We ran r2SCAN+rVV10 on OsSe2Cl12 (space group Fdd2) and found that its unit-cell volume is 3007 Å³, its number of atoms in the cell is 120 and its volume per atom is 25.06 Å³.
When monoclinic In4Al2P5As (space group Pm, monoclinic) is calculated with PBE+D3, the unit cell volume is 294.1 Å³, the number of formula units Z is 1 and the volume per atom is 24.51 Å³.
We ran r2SCAN+U on rhombohedral Li4Mn7O16 (space group R-3m, rhombohedral) and found that its cell volume (hexagonal axes, Z = 3) is 830.2 Å³ and its volume per atom is 10.25 Å³.
We ran r2SCAN on rhombohedral Bi7Te4S3 (space group R3m, rhombohedral) and found that its cell volume (hexagonal axes) is 1369 Å³ and its number of atoms in the cell is 42.
When tetragonal Fe5Ir (space group P4/mmm, tetragonal) is calculated with r2SCAN+rVV10, the unit cell volume (Z = 1) is 73.35 Å³.
We ran r2SCAN+D3(BJ)-ATM on monoclinic Ga4Te2SeS (space group Cm, monoclinic) and found that its unit-cell volume is 432.1 Å³, its number of formula units Z is 2 and its volume per atom is 27.01 Å³.
When monoclinic NiCr(PO4)2 (space group P21/m, monoclinic) is calculated with r2SCAN+U, the cell volume V (24 atoms) is 263.0 Å³.
We ran r2SCAN on tetragonal HfCo2Ag (space group P4/mmm, tetragonal) and found that its unit cell volume is 56.54 Å³ and its number of formula units Z is 1.
When hexagonal molybdenum (space group P6/mmm, hexagonal) is calculated with SCAN, the unit-cell volume is 47.56 Å³, the number of atoms in the cell is 3 and the volume per atom is 15.85 Å³.
When hcp elemental silver (space group P63/mmc, hexagonal) is calculated with PBE, the unit cell volume is 35.73 Å³, the number of atoms in the cell is 2 and the volume per atom is 17.86 Å³.
We ran r2SCAN on orthorhombic ZrVMo (space group Imma, orthorhombic) and found that its volume of the conventional unit cell (Z = 4) is 208.4 Å³.
We ran BEEF-vdW on orthorhombic Zr2TiCo3Cu6 (space group Fmmm, orthorhombic) and found that its unit cell volume is 650.4 Å³ and its number of atoms in the cell is 48.
We ran r2SCAN on monoclinic Ba2Zn2PAsO (space group Cm, monoclinic) and found that its unit-cell volume (Z = 2) is 310.1 Å³.
When orthorhombic La2Cu3Ge (space group Pmm2, orthorhombic) is calculated with LDA, the cell volume V (6 atoms) is 122.4 Å³.
We ran PBEsol on tetragonal InGa2Sb3 (space group I-4m2, tetragonal) and found that its volume of the conventional unit cell (12 atoms) is 367.1 Å³.
We ran PBE on purple plague (AuAl2) (space group Fm-3m, cubic) and found that its volume of the unit cell (Z = 4) is 222.3 Å³.